We ran AM05 on BaSrMg2 (P4/mmm, tetragonal) and found that its cell volume V is 150.6 Å³ and its number of formula units Z is 1.

When Cu4TiGeSe6 (Cm, monoclinic) is calculated with SevenNet-0 (machine-learned potential), the unit cell volume (24 atoms) is 534.3 Å³.

We ran PET-MAD-S 1.6 (machine-learned potential) on RuAu (P-6m2, hexagonal) and found that its volume of the unit cell is 30.80 Å³, its number of atoms in the cell is 2 and its volume per atom is 15.40 Å³.

We ran r2SCAN on La2NiAl (R3m, rhombohedral) and found that its conventional cell volume (hexagonal axes) is 293.9 Å³ and its number of formula units Z is 3.

When Ca2Ga2SiO6(OH)2 (I-42m, tetragonal) is calculated with r2SCAN, the unit cell volume (60 atoms) is 711.6 Å³ and the volume per atom is 11.86 Å³.

We ran r2SCAN50 on Sn5S2Se3 (I4/mmm) and found that its cell volume V is 549.6 Å³ and its number of formula units Z is 2.

We ran PET-OMat-S (machine-learned potential) on MgHfFe4 (F-43m, cubic) and found that its volume of the conventional unit cell is 322.2 Å³ and its number of atoms in the cell is 24.

When W3MoO12 (P4/mmm, tetragonal) is calculated with PBE, the volume of the unit cell is 221.9 Å³ and the number of formula units Z is 1.

When LuYIn2 (Fm-3m) is calculated with r2SCAN, the volume of the conventional unit cell (16 atoms) is 409.4 Å³.

When Li2YScSe2S2 (P2/m, monoclinic) is calculated with r2SCAN, the unit cell volume is 164.7 Å³ and the number of formula units Z is 1.

When Mg2PbSnSe4 (Pmm2) is calculated with GAM, the volume of the conventional unit cell (8 atoms) is 216.9 Å³.

When Li4AgCl6 (Cc, monoclinic) is calculated with r2SCAN, the cell volume is 940.3 Å³ and the number of atoms in the cell is 44.

When ScNb3Ru4 (Pmmm, orthorhombic) is calculated with r2SCAN, the unit cell volume (8 atoms) is 126.9 Å³.

We ran LDA on NbReS4 (P-6m2, hexagonal) and found that its unit cell volume is 102.4 Å³ and its number of atoms in the cell is 6.

We ran r2SCAN+rVV10 on RbBe2CN3 (Cmcm, orthorhombic) and found that its unit cell volume (Z = 4) is 398.4 Å³ and its volume per atom is 14.23 Å³.

When V2Rh3Ir3 (R-3m, rhombohedral) is calculated with r2SCAN, the volume of the conventional unit cell (hexagonal axes) is 327.1 Å³, the number of formula units Z is 3 and the volume per atom is 13.63 Å³.

When MgZn2S2Te (P3m1) is calculated with PBEsol, the cell volume V is 138.9 Å³ and the number of atoms in the cell is 6.

When MgZn3O4 (I-42m, tetragonal) is calculated with PBEsol, the volume of the conventional unit cell is 188.7 Å³ and the number of formula units Z is 2.

We ran r2SCAN+U on IrVO3 (R3c, rhombohedral) and found that its volume of the conventional unit cell (hexagonal axes) is 315.6 Å³ and its number of formula units Z is 6.

We ran PBEsol on Ti2IrRh (Cmcm, orthorhombic) and found that its cell volume (16 atoms) is 238.9 Å³.

When Rh3Ni3Ru2Al8 (P4mm) is calculated with PBEsol, the unit-cell volume is 202.0 Å³ and the number of atoms in the cell is 16.

When Ga5AsSb4 (R3m, rhombohedral) is calculated with HSE06, the unit cell volume (hexagonal axes) is 832.0 Å³, the number of atoms in the cell is 30 and the volume per atom is 27.73 Å³.

When Ta2CSeS (P2/m, monoclinic) is calculated with HSE06+D3(BJ), the conventional cell volume (Z = 2) is 156.2 Å³ and the volume per atom is 15.62 Å³.

We ran PET-OMat-S (machine-learned potential) on Na3As-type lithium phosphide and found that its unit cell volume (Z = 2) is 116.9 Å³ and its volume per atom is 14.61 Å³.

We ran LDA on Cs2PtTeO6 (P-3m1, trigonal) and found that its unit cell volume is 179.7 Å³ and its number of formula units Z is 1.

We ran r2SCAN on Ba3ScAlO6 (Cmcm, orthorhombic) and found that its cell volume V is 691.0 Å³, its number of formula units Z is 4 and its volume per atom is 15.70 Å³.

We ran r2SCAN on SnNb5Se8 (C2/m, monoclinic) and found that its volume of the conventional unit cell (Z = 2) is 587.7 Å³.

We ran PBEsol on LaBiIn2O6 (R32) and found that its unit cell volume (hexagonal axes) is 415.8 Å³, its number of formula units Z is 3 and its volume per atom is 13.86 Å³.

We ran HSEsol on α-Sr3(PO4)2 (R-3m) and found that its volume of the unit cell (hexagonal axes) is 484.8 Å³ and its number of atoms in the cell is 39.

We ran r2SCAN+rVV10 on Cs3SI (Pnma, orthorhombic) and found that its unit cell volume is 955.0 Å³ and its number of atoms in the cell is 20.

When CsPbPS4 (Pnma) is calculated with PBEsol, the cell volume V is 771.7 Å³, the number of formula units Z is 4 and the volume per atom is 27.56 Å³.

We ran r2SCAN+rVV10 on MnNi4 (I4/m, tetragonal) and found that its volume of the conventional unit cell is 109.9 Å³ and its number of atoms in the cell is 10.